Calculated properties

At the r²SCAN+rVV10 level, Co₃VB₂ (space group P6/mmm) shows a unit cell volume (6 atoms) of 55.51 Å³.